WC run on Cs2S (#225) finished: volume of the conventional unit cell = 507.9 Å³, number of atoms in the cell = 12
BEEF-vdW run on ZrPtS2Se2 (Pm) finished: volume of the conventional unit cell = 145.2 Å³, number of atoms in the cell = 6, volume per atom = 24.21 Å³
DFT (r2SCAN) run on MnRu2 (#8) finished: volume of the conventional unit cell = 161.8 Å³, number of formula units Z = 4
PET-OMat-S (machine-learned potential) run on Nb3Zn (#223) finished: volume of the conventional unit cell = 139.2 Å³, number of formula units Z = 2, volume per atom = 17.40 Å³
PET-OMat-S (machine-learned potential) run on FeHgSb2 (#164) finished: volume of the conventional unit cell = 89.01 Å³, number of atoms in the cell = 4
DFT-PBEsol run on Ti2MnFe9N3 (#164) finished: volume of the conventional unit cell = 151.6 Å³, number of atoms in the cell = 15
DFT (r2SCAN) run on Zn3S2Te (#44) finished: volume of the conventional unit cell = 267.4 Å³, number of formula units Z = 2, volume per atom = 22.28 Å³
vdW-DF3-opt2 run on Mg2Ga2S5 (#164) finished: volume of the conventional unit cell = 181.0 Å³, number of formula units Z = 1